formula, symmetry, system, functional, remark, result
Ca6Mg2As2Te5, R-3m, -, HSE, -, computed direct band gap 2.91 eV; computed band gap with SOC 1.84 eV
α-BeH2, Ibam, -, RPBE, -, elastic stiffness constant C33 79.8 GPa; elastic stiffness constant C44 29.2 GPa; elastic stiffness constant C66 19.7 GPa
HfCoNiAl, F-43m, -, r²SCAN, -, abs(m_spin) on Co (SOC) 1.44 μ_B; abs(m_spin) on Ni (SOC) 0.64 μ_B; net spin moment μ_S from a spin-orbit calculation 1.98 μB per formula unit
hafnium zirconate (HfZrO4), Pc, "complex formed by an Al-for-Hf substitution and an Y-for-Zr substitution, atomically ordered alloy", r²SCAN, the host may rearrange around Al_Hf–Y_Zr(0), (0/2-) thermodynamic transition level above the valence band edge 0.62 eV
wurtzite cadmium(II) sulfide, -, F-for-S substitution, r2SCAN+rVV10 with HSE06 band edges, -, (+/-) thermodynamic transition level above the valence band edge 2.03 eV; (+/-) thermodynamic transition level below the conduction band edge 0.20 eV
C18H15Cl3O2, P-1, -, r2SCAN+rVV10, -, energy above hull (E_hull) 191 meV/atom; energy of cohesion 4.99 eV per atom; calculated density 1.51 g/cm³
K3HPo, Pm-3m, -, r2SCAN shifted to the HSE06 gap+SOC, -, static index of refraction (electronic only) 2.05; electronic contribution to the dielectric constant 4.20; RI at 589 nm 2.23; Abbe number 6.3; absorption threshold for vertical transitions at α = 1 μm⁻¹ 2.79 eV; computed absorption onset energy minus bandgap 0.01 eV
BeCdSn2As4, I-42m, at 300 K, r2SCAN+rVV10, -, median MFP of heat-carrying phonons 210 nm; median heat-carrier speed 2.1 km s⁻¹; κ-weighted median phonon relaxation time 75 ps